Crystal & Space group & Case & Method & Result \\
\hline
ScNiLiAl & F-43m & - & MACE-MPA-0 (machine-learned potential) & Hill-averaged shear modulus G$_H$ 57.08 GPa; isotropic Young's modulus in the Voigt–Reuss–Hill (VRH) scheme 138.8 GPa; elastic constant C$_{11}$ 141.7 GPa; elastic constant C$_{12}$ 51.13 GPa; elastic constant C$_{44}$ 66.67 GPa; Poisson's ratio (Voigt–Reuss–Hill average) 0.215 \\
Cs$_4$SeTe & P4/mmm & - & PET-MAD-S 1.6 (machine-learned potential) & Hill-averaged shear modulus G$_H$ 3.91 GPa; isotropic Young's modulus in the Voigt–Reuss–Hill (VRH) scheme 10.57 GPa; elastic constant C$_{11}$ 20.17 GPa; elastic constant C$_{12}$ 8.10 GPa; elastic constant C$_{13}$ 7.24 GPa; elastic constant C$_{33}$ 19.96 GPa \\
LaVO$_4$ & I4$_1$/a & started as C2/c & DFT (r2SCAN) & Hill-averaged shear modulus G$_H$ 48.09 GPa; isotropic Young's modulus in the Voigt–Reuss–Hill (VRH) scheme 128.9 GPa; E − E(I41/amd) 17.49 meV per atom; Poisson's ratio (Voigt–Reuss–Hill average) 0.340; longitudinal sound velocity v$_l$ (polycrystalline) 6.166 km/s \\
Ti$_3$ZnGa$_3$Ge$_2$ & P-62m & - & MACE-MPA-0 (machine-learned potential) & Hill-averaged shear modulus G$_H$ 30.81 GPa; isotropic Young's modulus in the Voigt–Reuss–Hill (VRH) scheme 84.96 GPa; elastic constant C$_{11}$ 145.7 GPa; elastic constant C$_{12}$ 109.6 GPa; elastic constant C$_{13}$ 92.81 GPa; elastic constant C$_{33}$ 169.5 GPa \\
HfTa$_2$NbC$_4$ & Pmmm & - & PET-OMAD-S (machine-learned potential) & Hill-averaged shear modulus G$_H$ 155.0 GPa; isotropic Young's modulus in the Voigt–Reuss–Hill (VRH) scheme 392.6 GPa; Poisson's ratio (Voigt–Reuss–Hill average) 0.266; longitudinal sound velocity v$_l$ (polycrystalline) 6.218 km/s; isotropic aggregate V$_S$ 3.509 km/s; Θ$_D$ (elastic) 518.9 K \\
Fe$_3$Cu$_4$ & R3 & - & EAM (force field) & Hill-averaged shear modulus G$_H$ 37.83 GPa; isotropic Young's modulus in the Voigt–Reuss–Hill (VRH) scheme 103.6 GPa; elastic constant C$_{11}$ 214.4 GPa; elastic constant C$_{12}$ 103.8 GPa; elastic constant C$_{13}$ 80.82 GPa; elastic constant C$_{33}$ 231.3 GPa \\
CdHg$_3$ZnTe$_5$ & R3m & - & PET-OMat-S (machine-learned potential) & Hill-averaged shear modulus G$_H$ 15.13 GPa; isotropic Young's modulus in the Voigt–Reuss–Hill (VRH) scheme 39.43 GPa; elastic constant C$_{11}$ 56.41 GPa; elastic constant C$_{12}$ 22.08 GPa; elastic constant C$_{13}$ 19.99 GPa; elastic constant C$_{33}$ 63.60 GPa \\
Ca$_4$P$_2$IBr & P2/m & - & PET-MAD-S 1.6 (machine-learned potential) & Hill-averaged shear modulus G$_H$ 21.08 GPa; isotropic Young's modulus in the Voigt–Reuss–Hill (VRH) scheme 52.85 GPa; Poisson's ratio (Voigt–Reuss–Hill average) 0.254; longitudinal sound velocity v$_l$ (polycrystalline) 4.526 km/s; isotropic aggregate V$_S$ 2.600 km/s; Θ$_D$ (elastic) 281.2 K \\
CuPt-ordered In2AsSb & R3m & - & DFT (r2SCAN) & Hill-averaged shear modulus G$_H$ 24.66 GPa; isotropic Young's modulus in the Voigt–Reuss–Hill (VRH) scheme 63.27 GPa; elastic constant C$_{11}$ 85.11 GPa; elastic constant C$_{12}$ 31.41 GPa; elastic constant C$_{13}$ 27.34 GPa; elastic constant C$_{33}$ 95.06 GPa \\
ZrCuIn$_5$ & P4/mmm & - & PET-MAD-S 1.6 (machine-learned potential) & Hill-averaged shear modulus G$_H$ 17.95 GPa; isotropic Young's modulus in the Voigt–Reuss–Hill (VRH) scheme 49.55 GPa; elastic constant C$_{11}$ 94.62 GPa; elastic constant C$_{12}$ 41.03 GPa; elastic constant C$_{13}$ 65.97 GPa; elastic constant C$_{33}$ 97.91 GPa \\
RhAuCd$_4$ & P4/mmm & - & PET-MAD-S 1.6 (machine-learned potential) & Hill-averaged shear modulus G$_H$ 10.26 GPa; isotropic Young's modulus in the Voigt–Reuss–Hill (VRH) scheme 29.41 GPa; elastic constant C$_{11}$ 83.69 GPa; elastic constant C$_{12}$ 69.62 GPa; elastic constant C$_{13}$ 66.20 GPa; elastic constant C$_{33}$ 86.09 GPa \\
Ti$_4$AlC$_2$Te & P-6m2 & - & PET-OMAD-S (machine-learned potential) & Hill-averaged shear modulus G$_H$ 87.91 GPa; isotropic Young's modulus in the Voigt–Reuss–Hill (VRH) scheme 216.4 GPa; elastic constant C$_{11}$ 249.4 GPa; elastic constant C$_{12}$ 78.76 GPa; elastic constant C$_{13}$ 83.06 GPa; elastic constant C$_{33}$ 218.8 GPa \\
Pt$_2$CuAl$_4$ & C2/m & - & PET-OMat-S (machine-learned potential) & Hill-averaged shear modulus G$_H$ 39.94 GPa; isotropic Young's modulus in the Voigt–Reuss–Hill (VRH) scheme 107.4 GPa; Poisson's ratio (Voigt–Reuss–Hill average) 0.345; longitudinal sound velocity v$_l$ (polycrystalline) 4.331 km/s; isotropic aggregate V$_S$ 2.109 km/s; Θ$_D$ (elastic) 287.1 K \\
Ba$_2$CaSe$_3$ & P-3m1 & - & PET-OMat-S (machine-learned potential) & Hill-averaged shear modulus G$_H$ 22.82 GPa; isotropic Young's modulus in the Voigt–Reuss–Hill (VRH) scheme 57.24 GPa; elastic constant C$_{11}$ 65.33 GPa; elastic constant C$_{12}$ 22.50 GPa; elastic constant C$_{13}$ 27.18 GPa; elastic constant C$_{33}$ 64.91 GPa \\
Nb$_6$Mg$_3$Ag & Amm2 & on the lattice of Nb6AgHg3 & PET-OMat-S (machine-learned potential) & Hill-averaged shear modulus G$_H$ 39.12 GPa; isotropic Young's modulus in the Voigt–Reuss–Hill (VRH) scheme 102.2 GPa; Poisson's ratio (Voigt–Reuss–Hill average) 0.307; longitudinal sound velocity v$_l$ (polycrystalline) 4.705 km/s; isotropic aggregate V$_S$ 2.485 km/s; Θ$_D$ (elastic) 308.1 K \\
Ta2Ir2AlSb & I-42d & - & PET-MAD-S 1.6 (machine-learned potential) & Hill-averaged shear modulus G$_H$ 73.88 GPa; isotropic Young's modulus in the Voigt–Reuss–Hill (VRH) scheme 194.1 GPa; elastic constant C$_{11}$ 259.0 GPa; elastic constant C$_{12}$ 133.5 GPa; elastic constant C$_{13}$ 128.2 GPa; elastic constant C$_{33}$ 263.2 GPa \\
K$_2$Li$_2$CuPdS$_4$ & Cm & - & MACE-MPA-0 (machine-learned potential) & Hill-averaged shear modulus G$_H$ 9.71 GPa; isotropic Young's modulus in the Voigt–Reuss–Hill (VRH) scheme 25.38 GPa; Poisson's ratio (Voigt–Reuss–Hill average) 0.306; longitudinal sound velocity v$_l$ (polycrystalline) 3.461 km/s; isotropic aggregate V$_S$ 1.829 km/s; Θ$_D$ (elastic) 216.2 K \\